Ni6Mo2P3 (No. 59), (010) slab by r2SCAN meta-GGA (remark: on the Ni side of (010), next to Ni) → H2 dissociation barrier relative to the adsorbed molecule at the r2SCAN level 0.07 eV
Fe3MnTa2 (No. 194) by r2SCAN meta-GGA → magnitude of m_s(Mn) with SOC 2.59 μ_B, total spin moment M_spin with spin–orbit coupling (SOC) 2.07 μB per formula unit